According to DFT-PBE, MgSe2Zn (P4/mmm, #123) has a unit cell volume (4 atoms) of 80.64 Å³.

At the r2SCAN+rVV10 level, Cu2MgS3SeSi (Pmn2_1, #31) shows a unit-cell volume of 307.5 Å³ and a number of atoms in the cell of 16.

According to hybrid DFT (HSE06), BaO8S2Sr (R-3, #148) has a cell volume (hexagonal axes) of 535.7 Å³, a number of formula units Z of 3 and a volume per atom of 14.88 Å³.

At the r2SCAN+rVV10 level, PbO (P213) shows a conventional cell volume (8 atoms) of 151.8 Å³.

According to PET-OMAD-S (machine-learned potential), SnSiO4 (Pmmm) has a unit cell volume (12 atoms) of 121.5 Å³.

According to r2SCAN+rVV10, MgTeTi (P3m1, #156) has a volume of the unit cell (24 atoms) of 660.2 Å³.

At the DFT-PBEsol level, KNbSe2 (P6_3/mmc, #194) shows a volume of the conventional unit cell (Z = 2) of 177.7 Å³.

At the OFR2 level, Mg2Pd3Sn (P-3m1, #164) shows a conventional cell volume of 96.74 Å³, a number of formula units Z of 1 and a volume per atom of 16.12 Å³.

At the BLYP level, CsCl-type nickel monosilicide shows a conventional cell volume of 24.16 Å³ and a number of formula units Z of 1.

At the DFT (r2SCAN) level, N2Se10Sn5 (I-4, #82) shows a volume of the conventional unit cell of 1388 Å³ and a number of atoms in the cell of 34.

According to DFT-PBEsol, B2 CoAl (Pm-3m) has a unit cell volume (Z = 1) of 22.66 Å³ and a volume per atom of 11.33 Å³.

At the DFT-PBE level, Au2BiCa2 (Cmmm, #65) shows a unit cell volume (10 atoms) of 259.9 Å³.

According to DFT-PBE, As5Ga4In (R3m, #160) has a cell volume V (hexagonal axes) of 748.0 Å³, a number of atoms in the cell of 30 and a volume per atom of 24.93 Å³.

At the hybrid DFT (HSE06) level, NaScSe2 (R3m, #160) shows a volume of the unit cell (hexagonal axes) of 306.9 Å³ and a number of formula units Z of 3.

According to DFT-PBEsol, AsLa3S2 (Immm, #71) has a unit-cell volume of 310.0 Å³, a number of formula units Z of 2 and a volume per atom of 25.83 Å³.

At the r2SCAN+U level, KMnO2 (P2_1/m, #11) shows a cell volume (Z = 12) of 711.8 Å³.